DFT results

With DFT-HSE06, we obtain for a defect pair of a phosphorus-on-silicon substitution and an aluminum-on-silicon substitution (P_Si–Al_Si) in 4H-SiC a magnetic moment (q = 0) of 0 Bohr magnetons.